DFT results

r2SCAN+rVV10 run on C16H17NSi (P21/m) finished: number of electrons in occupied 2p states per N atom = 3.5, N 2p-band center vs. VBM (occupied states) = -3.57 eV, number of electrons in occupied 1s states per H atom = 0.7, H 1s-band center vs. VBM (occupied states) = -5.53 eV, number of electrons in occupied 3p states per Si atom = 1.8, Si 3p-band center vs. VBM (occupied states) = -3.54 eV
r²SCAN run on Ga3Sn2 (R-3m) finished: interband contribution to ε2 at 3 eV = 4.2, interband contribution to ε2 at 5 eV = 2.6
r²SCAN run on SrMg2Pd (Cmcm) finished: pressure coefficient of the highest-frequency mode = 4.9 cm-1/GPa, mode Grüneisen parameter γ(ω_max) = 0.73, γ_min for phonon modes with ω ≥ 50 cm-1 = 0.58, incompressibility = 36 GPa
vdW-DF3-opt1 run on TaPt5 (C2/m) finished: volume = 15.5 Å³ per atom
r2SCAN+rVV10 run on amorphous As17Ag10S73 (remark: a learned potential made the glass; this method failed its lab check; its conductivities tend to be low) finished: AF thermal conductivity at 600 K = 0.187 W/(m K)
DFT-LDA run on ScZn2Ga (P4/mmm) finished: volume = 15.5 Å³ per atom
r²SCAN run on BaPtAg2In4 (R-3m) finished: interband contribution to ε2 at 0.5 eV = 47, interband contribution to ε2 at 0.75 eV = 44, interband contribution to ε2 at 1 eV = 30, interband contribution to ε2 at 1.25 eV = 21, interband contribution to ε2 at 1.5 eV = 17, interband contribution to ε2 at 2 eV = 20
r²SCAN run on Sr2RhGa7 (P-4m2) finished: reflectance (λ = 450 nm) = 55 %, reflectance (λ = 550 nm) = 61 %, reflectance (λ = 633 nm) = 58 %, reflectance (λ = 650 nm) = 57 %
r2SCAN with HSE06's shift run on amorphous Al31La7.2Hf4.2O40.8N16.7 (remark: a learned potential made the glass) finished: calculated Eg (Tauc) = 4.486 eV, refractive index (633 nm) = 1.947
r²SCAN run on Ca2ReN3 (C2/c) finished: calculated band gap including spin-orbit coupling = 0.00 eV
r²SCAN run on TaNb (P21/m) finished: principal component of the electric field gradient at the tantalum site = 3.74 ×10²¹ V/m², tantalum electric field gradient (EFG) asymmetry parameter = 0.59, magnitude of CQ(Ta) = 286 MHz, highest-frequency Ta NQR line = 59.2 MHz, principal component of the electric field gradient at the niobium site = -1.26 ×10²¹ V/m², niobium electric field gradient (EFG) asymmetry parameter = 0.22
r2SCAN-L run on C15 NbCo2 (Fd-3m), ε_[111] = -3.6%, uniaxial finished: E_strained − E_unstrained = 19.81 meV/atom, uniaxial stress (tension positive) = -13.85 GPa
r²SCAN run on KInSi2O6 (C2/c) finished: E(VB) − E(VB−1) = 0.00 eV
r2SCAN+U run on Ni2As2O7 (P1) finished: electron effective mass at 17° from [1−10] = 0.37 m₀, me* at 18° from the ab-plane normal = 0.40 m₀, electron effective mass at 18° from [110] = 0.42 m₀
r²SCAN run on monoclinic ZrO2 (P21/c), Ga on Zr's site next to Sc on Zr's site (remark: the host may rearrange around Ga_Zr–Sc_Zr(0)) finished: (0/-2) level relative to the valence band maximum = 0.72 eV
r²SCAN run on HfZrO4 (Pc), pair made of a scandium atom occupying a hafnium lattice site and a scandium atom occupying a hafnium lattice site, chemically ordered alloy (remark: the host may rearrange around Sc_Hf–Sc_Hf(+1); the host may rearrange around Sc_Hf(+1)) finished: complex binding energy (Sc(Hf)^× + Sc(Hf)^• → (Sc(Hf)-Sc(Hf))^•, energy released on pairing) = 0.67 eV
r2SCAN+rVV10 run on Nb2PS10 (P21212), self-trapped hole finished: self-trapping energy EST = 0.07 eV, height of the level above the top of the valence band = 0.25 eV, energy cost of the lattice distortion = 0.18 eV
r²SCAN run on PtZn8 (I4/mmm) finished: formation energy = -0.16 eV atom⁻¹
r²SCAN run on Sr2ScPd4Sb3 (P-4m2) finished: reflectance (λ = 450 nm) = 39 %, reflectance (λ = 550 nm) = 42 %, reflectance (λ = 633 nm) = 45 %, reflectance (λ = 650 nm) = 45 %
vdW-DF-cx run on CsRbMg2Sb2 (P4mm) finished: calculated smallest direct gap = 1.158 eV
r²SCAN run on Be2ScSbO6 (R-3) finished: shear modulus of elasticity = 109 GPa, E = 277 GPa
r²SCAN run on ZnGa8Al6 (P-3) finished: σ_abs/V for a small spherical nanoparticle in water at λ = 400–700 nm = 5.4 μm²/μm³, σ_abs/V for a small spherical nanoparticle in water at λ = 700–1350 nm = 1.5 μm²/μm³
r²SCAN run on K3Sc3SnS8 (R-3m) finished: maximum phonon frequency = 373 1/cm, highest Γ-point LO phonon wavenumber = 373 1/cm, DOS-weighted average phonon frequency ωav = 196 1/cm, Debye temperature from the mean phonon frequency = 376 K, maximum phonon gap width Δω_max = 0 1/cm, ZPE = 36.4 meV/atom
HSE06+SOC run on CaAl2C2 (P-3m1), hole carriers finished: thermopower at 300 K for a doping level of 1e+18 cm⁻³ = 569 μV/K, thermopower at 300 K for a doping level of 1e+19 cm⁻³ = 373 μV/K, thermopower at 300 K for a doping level of 1e+20 cm⁻³ = 195 μV/K, thermopower at 300 K for a doping level of 1e+21 cm⁻³ = 77 μV/K
PET-OMat-S (machine-learned potential) run on Sc2MnFeCoAl (P21/m), superlattice with a 1 + 1 repeat finished: bulk modulus K = 84 GPa
HSE run on Cu2GaBSe4 (I-4) finished: calculated min. direct gap = 2.11 eV
GGA-PBEsol run on KRb3BeP2 (R3m) finished: electron effective mass = 0.29 m₀
r2SCAN+rVV10 run on Sr3Si2As4 (C2/c) (remark: without LO-TO splitting) finished: highest optical phonon frequency at Γ = 475 1/cm
MACE-MPA-0 (machine-learned potential) run on Ta2CoAl3 (R-3m), under 10 GPa pressure finished: volume = 14.1 Å³ per atom
r²SCAN run on Fe12CoGe3 (Pm-3m) finished: number of electrons in occupied 4p states per Ge atom = 3.4, centroid of the occupied Ge 4p PDOS (EF = 0) = -4.71 eV
GGA-PBEsol run on Sn3ZrO (Pm-3m) finished: Poisson's ratio from the Hill-averaged bulk and shear moduli = 0.355, longitudinal acoustic velocity (polycrystalline average) = 4.199 km s⁻¹, speed of sound (shear waves, polycrystal) = 1.989 km s⁻¹, ΘD (elastic) = 245.5 K
r²SCAN run on Ag3RhF6 (C2/m) finished: shear modulus of elasticity = 11.4 GPa, E = 32.4 GPa, transverse contraction ratio = 0.42, theoretical density = 6.51 g/cc, bulk modulus under hydrostatic loading = 52.2 GPa, universal elastic anisotropy index = 4.4